Computed values

Compound & Symmetry & Case & Theory & Cleavage energy Ecl [J m-2] \\
\hline
TiSn4S10 & C2/m & nanosheet, layer count 1 & PET-MAD-S 1.6+D3(BJ) (machine-learned potential) & 0.3 \\
α-GeSe & Pnma & sheet, 4 layers & rev-vdW-DF2 & 0.5 \\
WSSe & Cm & nanosheet, layer count 2 & PBE+D3(BJ) & 0.6 \\
r-BN & R3m & sheet, 4 layers & r2SCAN+rVV10 & 0.4 \\
H2CdO2 & P-3m1 & sheet, 4 layers & MACE-MPA-0+D3(BJ) (machine-learned potential) & 0.5 \\
2H-SnS2 & P-3m1 & sheet, 2 layers & PET-MAD-S 1.6+D3(BJ) (machine-learned potential) & 0.3 \\
ordered H2Mg0.5Cd0.5O2 & C2/m & nanosheet, layer count 1 & r2SCAN+D3(BJ) & 0.6 \\
BiSbSe3 & R3m & nanosheet, layer count 3 & r2SCAN+D3(BJ) & 0.3 \\